Simulation summary

At the r2SCAN with the coupling to phonons level, NaLaCu2Sb2 (P-6m2) shows an electronic specific heat coefficient γ calculated with r2SCAN of 3.15 mJ/(mol K²).